Computed values

According to PBEsol+DMFT at 600 K with J = 0.38 eV and a fixed double counting, Heusler Co2MnGa [Fm-3m] (j: 0.38, double counting: fixed, bands: pbesol, kelvin: 600) has a share of the density of states projected onto magnetic ions at the poorer gap edge in dynamical mean-field theory (0 if there is no gap or a wide band sets it) of 0.00 %.
According to PBEsol+DMFT at 600 K with U = 6.1 eV, J = 0 eV and a fixed double counting, Ca2TiVN4 [P4mm] (u: 6.1, j: 0.0, double counting: fixed, bands: pbesol, kelvin: 600) has a share of the density of states projected onto magnetic ions at the poorer gap edge in dynamical mean-field theory (0 if there is no gap or a wide band sets it) of 0.00 %.
At the r²SCAN+DMFT at 600 K with a fixed double counting level, Fe3Ru4Al8 [R-3m] (double counting: fixed, bands: r2scan, kelvin: 600) shows a share of the density of states projected onto magnetic ions at the poorer gap edge in dynamical mean-field theory (0 if there is no gap or a wide band sets it) of 0.00 %.
At the PBEsol+DMFT at 600 K with a fixed double counting level, LaCoGe [P4/nmm] (double counting: fixed, kelvin: 600) shows a share of the density of states projected onto magnetic ions at the poorer gap edge in dynamical mean-field theory (0 if there is no gap or a wide band sets it) of 0.00 %.
At the r²SCAN+DMFT at 600 K with U = 9 eV and a fixed double counting level, FeGa [Pm-3m] (u: 9.0, double counting: fixed, bands: r2scan, kelvin: 600) shows a share of the density of states projected onto magnetic ions at the poorer gap edge in dynamical mean-field theory (0 if there is no gap or a wide band sets it) of 0.00 %.
At the r²SCAN+DMFT at 600 K with a fixed double counting level, Fe2PdAs2 [I4/mmm] (double counting: fixed, bands: r2scan, kelvin: 600) shows a share of the density of states projected onto magnetic ions at the poorer gap edge in dynamical mean-field theory (0 if there is no gap or a wide band sets it) of 0.00 %.
According to r²SCAN+DMFT at 600 K, CdMnS2 [P3m1] has a share of the density of states projected onto magnetic ions at the poorer gap edge in dynamical mean-field theory (0 if there is no gap or a wide band sets it) of 0.00 %.
According to PBEsol+DMFT at 600 K with a fixed double counting, AlTiN2 [P4/mmm] (double counting: fixed, bands: pbesol, kelvin: 600) has a share of the density of states projected onto magnetic ions at the poorer gap edge in dynamical mean-field theory (0 if there is no gap or a wide band sets it) of 0.00 %.
At the PBEsol+DMFT at 600 K with a fixed double counting level, Co2ZnAl [Fm-3m] (double counting: fixed, kelvin: 600) shows a share of the density of states projected onto magnetic ions at the poorer gap edge in dynamical mean-field theory (0 if there is no gap or a wide band sets it) of 0.00 %.
According to r²SCAN+DMFT at 600 K with a fixed double counting, CoPdBe [I4mm] (double counting: fixed, bands: r2scan, kelvin: 600) has a share of the density of states projected onto magnetic ions at the poorer gap edge in dynamical mean-field theory (0 if there is no gap or a wide band sets it) of 0.00 %.
According to PBEsol+DMFT at 600 K with a fixed double counting, Fe2Co3Al [Cmmm] (double counting: fixed, bands: pbesol, kelvin: 600) has a share of the density of states projected onto magnetic ions at the poorer gap edge in dynamical mean-field theory (0 if there is no gap or a wide band sets it) of 0.00 %.
At the PBEsol+DMFT at 300 K with a fixed double counting level, Fe5Si3 [I4/mcm] (double counting: fixed, bands: pbesol, kelvin: 300) shows a share of the density of states projected onto magnetic ions at the poorer gap edge in dynamical mean-field theory (0 if there is no gap or a wide band sets it) of 0.00 %.
According to r²SCAN+DMFT at 600 K, pseudobrookite cobalt dititanate has a share of the density of states projected onto magnetic ions at the poorer gap edge in dynamical mean-field theory (0 if there is no gap or a wide band sets it) of 0.00 %.
At the r²SCAN+DMFT at 600 K with a fixed double counting level, α-elemental iron (double counting: fixed, kelvin: 600) shows a share of the density of states projected onto magnetic ions at the poorer gap edge in dynamical mean-field theory (0 if there is no gap or a wide band sets it) of 0.00 %.
According to PBEsol+DMFT at 300 K with a fixed double counting, LuCoC [P4_2/mmc] (double counting: fixed, bands: pbesol, kelvin: 300) has a share of the density of states projected onto magnetic ions at the poorer gap edge in dynamical mean-field theory (0 if there is no gap or a wide band sets it) of 0.00 %.
According to PBEsol+DMFT at 600 K with U = 6.6 eV, J = 0.82 eV and a fixed double counting, CaCoC [P4_2/mmc] (u: 6.6, j: 0.82, double counting: fixed, bands: pbesol, kelvin: 600) has a share of the density of states projected onto magnetic ions at the poorer gap edge in dynamical mean-field theory (0 if there is no gap or a wide band sets it) of 0.00 %.
According to r²SCAN+DMFT at 600 K with a fixed double counting, Fe3Sn4 [C2/m] has a share of the density of states projected onto magnetic ions at the poorer gap edge in dynamical mean-field theory (0 if there is no gap or a wide band sets it) of 0.00 %.
At the PBEsol+DMFT at 600 K with a fixed double counting level, TaMoFe4Al2 [P4/mmm] (double counting: fixed, bands: pbesol, kelvin: 600) shows a share of the density of states projected onto magnetic ions at the poorer gap edge in dynamical mean-field theory (0 if there is no gap or a wide band sets it) of 0.00 %.
According to r²SCAN+DMFT at 600 K with a fixed double counting, Li7Mn4Te8 [P3m1] (double counting: fixed, bands: r2scan, kelvin: 600) has a share of the density of states projected onto magnetic ions at the poorer gap edge in dynamical mean-field theory (0 if there is no gap or a wide band sets it) of 0.00 % and a mean long-time local moment on manganese in dynamical mean-field theory of 4.50 μ_B.
According to r²SCAN+DMFT at 600 K with a fixed double counting, Ti2Cr3Pt3 [Pmmm] (double counting: fixed, bands: r2scan, kelvin: 600) has a share of the density of states projected onto magnetic ions at the poorer gap edge in dynamical mean-field theory (0 if there is no gap or a wide band sets it) of 0.00 %.
At the r²SCAN+DMFT at 600 K with no U on the anions level, HoNiO3 (holmium nickel oxide) [Pnma] (double counting: following, bands: r2scan, kelvin: 600) (remark: 4f levels left out) shows a share of the density of states projected onto magnetic ions at the poorer gap edge in dynamical mean-field theory (0 if there is no gap or a wide band sets it) of 0.00 %.
According to r²SCAN+DMFT at 600 K with a fixed double counting, Heusler Co2HfGa has a share of the density of states projected onto magnetic ions at the poorer gap edge in dynamical mean-field theory (0 if there is no gap or a wide band sets it) of 0.00 %.
According to r²SCAN+DMFT at 600 K with a fixed double counting, Sc3HfFe2Co2Sn4 [Pm] (double counting: fixed, bands: r2scan, kelvin: 600) has a share of the density of states projected onto magnetic ions at the poorer gap edge in dynamical mean-field theory (0 if there is no gap or a wide band sets it) of 0.00 %.
At the PBEsol+DMFT at 600 K with a fixed double counting level, Ti7MnAl24 [P4/mmm] shows a share of the density of states projected onto magnetic ions at the poorer gap edge in dynamical mean-field theory (0 if there is no gap or a wide band sets it) of 0.00 %.